Computed values

Task: estimate the MACE-MPA-0+D3(BJ) (machine-learned potential) result for the barium gallium niobium oxide Ba2GaNbO6 (Fm-3m).
Answer: conventional cell volume (Z = 4) 533.3 Å³

Q: What does PBE give for intermetallic TiAlRu2 (P4/mmm)?
A: The conventional cell volume (4 atoms) is 56.37 Å³ and the volume per atom is 14.09 Å³.

Q: What does r2SCAN give for the strontium vanadium molybdenum oxide Sr3V2MoO9 (P4/mmm)?
A: The conventional cell volume (15 atoms) is 176.8 Å³ and the volume per atom is 11.79 Å³.

Q: What does PBEsol give for MoAu (Pm-3m)?
A: The conventional cell volume is 32.63 Å³, the number of atoms in the cell is 2 and the volume per atom is 16.32 Å³.

Q: What does PET-OMAD-S (machine-learned potential) give for Na2LiRhH6 (Fm-3m)?
A: The conventional cell volume (40 atoms) is 375.3 Å³.

Q: What does PBEsol give for intermetallic TiRuNiAl (P4mm)?
A: The conventional cell volume (4 atoms) is 52.53 Å³.

Q: What does PBEsol give for RbBaAs (P-62m)?
A: The conventional cell volume is 324.7 Å³ and the number of atoms in the cell is 9.

Q: What does PET-MAD-S 1.6 (machine-learned potential) give for TaNb3As2P2 (Cm)?
A: The conventional cell volume (16 atoms) is 267.5 Å³.

Task: estimate the r2SCAN result for the praseodymium silver antimonide PrAgSb2 (P4/nmm).
Answer: conventional cell volume 209.8 Å³ and number of atoms in the cell 8

Task: estimate the PBEsol result for the potassium lithium fluoride KLiF2 (R-3m).
Answer: conventional cell volume (hexagonal axes) 242.6 Å³ and number of atoms in the cell 12

Q: What does BLYP give for K2CaMgAs2 (P-4m2)?
A: The conventional cell volume (6 atoms) is 190.2 Å³.

Q: What does r2SCAN give for intermetallic SrNiAl4 (Cmcm)?
A: The conventional cell volume is 446.9 Å³, the number of atoms in the cell is 24 and the volume per atom is 18.62 Å³.

Task: estimate the r2SCAN+rVV10 result for MgHg7Cd24Se32 (P-43m).
Answer: conventional cell volume (Z = 1) 1821 Å³

Q: What does HSE06 give for intermetallic Au3Ag4Cu2In3 (P3m1)?
A: The conventional cell volume (12 atoms) is 218.0 Å³.

Task: estimate the PBEsol result for VMnO3 (R32).
Answer: conventional cell volume (hexagonal axes, Z = 6) 303.5 Å³

Task: estimate the HSE06 result for the calcium indium gallium oxide CaInGaO4 (Pnma).
Answer: conventional cell volume 317.8 Å³, number of atoms in the cell 28 and volume per atom 11.35 Å³